First-principles data

Crystal; Symmetry; System; Theory; Remark; Result
PaAt4; C2/m; -; r²SCAN+rVV10 shifted to the HSE06 gap; -; "static index of refraction (electronic only) 2.22; electronic contribution to the dielectric constant 4.92; RI at 589 nm 2.33; long-wavelength Δn 0.099; Δn at 589 nm 0.129; direct absorption edge (α = 1 μm⁻¹) 2.68 eV"
lithium aluminum telluride; P-3m1; -; PBEsol; without LO-TO splitting; ω_max(Γ) 346 cm^-1
brezinaite (Cr3S4); C2/m; -; r²SCAN; -; "modulus of rigidity 45 GPa; Young's modulus (Y) 112 GPa"
YZrAsS5; P2_1; -; r²SCAN+rVV10; -; heat of formation -1.5 eV/atom
a-Sb26Si7Te67; -; -; r²SCAN with HSE06's shift; a learned potential made the glass; refractive index at a wavelength of 1550 nm 4.449
PrTbYb2S6; P21/m; -; HSE06; 4f levels left out; calculated electronic band gap 1.5 eV
BiInSe2 (bismuth indium selenide); C2/m; (0 0 1) facet, top layer a half-occupied layer of Se, then BiSe and, on the other side, top layer a half-occupied layer of Se, then In; r²SCAN+rVV10; -; "average surface energy 0.48 J/m2; azimuthally averaged mean surface stress (tensile > 0) 0.4 N/m"
Rb3RhF7; Cm; -; r²SCAN; -; electron effective mass 45.00 m_0